Calculations on an Ir dopant on a Pt site (next to 1 Al, 7 Ni and 4 Pt) in monoclinic intermetallic Pt6Ni5Al (C2/m) (16.7% Ir) with r²SCAN yield a density of states within about 0.4 eV of the Fermi level of 0.931 states/eV per atom, a spin polarisation near the Fermi level of -45.72 %, a net spin moment of the cell of 6.182 μB and a largest spin moment on one atom of 0.969 μB.
Calculations on BaNbS3 (P63/mmc) with r²SCAN yield a colour CIELAB (L*) of 64, a colour CIELAB (a*) of -3, a colour CIELAB (b*) of 7 and a colour CIELAB (C*) of 8.
Calculations on tetragonal ordered Mg0.5Cd0.25Zn0.25S (I-42m) with DD-RSH-CAM with spin-orbit coupling yield a calculated band gap of 4.27 eV.
Calculations on CdPt(PO4)2 (C2/m) with r²SCAN yield a r2SCAN gap without the coupling of 1.94 eV.
Calculations on tetragonal lanthanum yttrium phosphide (La2YP3) (I4/mmm) with r²SCAN+rVV10 yield an elastic constant (C11) of 146 GPa, an elastic constant (C12) of 67.0 GPa, an elastic constant (C13) of 28.9 GPa, an elastic constant (C33) of 186 GPa, an elastic constant (C44) of 39.9 GPa and an elastic constant (C66) of 77.2 GPa.
Calculations on Nb on Ti's site in HfTiO4 (P-1) with HSE (remark: further charges may be stable) yield an emission width at 300 K (hole capture at charge 0) of 0.67 eV.
With r²SCAN, we obtain for monoclinic gadolinium copper sulfide (GdCuS2) (P2_1/c) (at 300 K) a median free path (heat carriers) of 38 nm, a median speed (heat carriers) of 2.5 km/s and a median lifetime (heat carriers) of 15 ps.
Calculations on triclinic C9H12O5 (P-1) with r²SCAN+rVV10 yield a mean Bader basin volume (C) of 7.1 Å³, a mean Bader basin volume (H) of 5.8 Å³ and a mean Bader basin volume (O) of 15.4 Å³.
Calculations on rhombohedral ordered Mg0.2Cd0.8Se (R3m) with r²SCAN+rVV10 yield a bulk over shear modulus of 3.57, a longitudinal sound speed of 3.76 km/s, a transverse sound speed of 1.70 km/s, a mean sound speed of 1.91 km/s, a Debye temperature of 188 K and a minimum lattice thermal conductivity of 0.43 W/(m K).
With r²SCAN+rVV10, we obtain for triclinic C15H18N2O2S (P-1) a mean Bader charge (C) of 0.23 e, a mean Bader charge (H) of 0.09 e, a mean Bader charge (O) of -1.20 e, a mean Bader charge (N) of -1.30 e and a mean Bader charge (S) of -0.06 e.
With HSE06+D3(BJ), we obtain for rhombohedral titanium tin platinum sulfide (TiSnPtS6) (R3) (at 4 GPa) a volume of 18.1 Å³ per atom.
Calculations on As on Sb's site in orthorhombic Sb2Se3 (Pnma) (site 4c at 0.36 0.25 0.96, in the growth that favours it most) with r²SCAN+rVV10 with HSE06 band edges yield a formation energy with Fermi level at valence band top (charge 0) of 0.09 eV.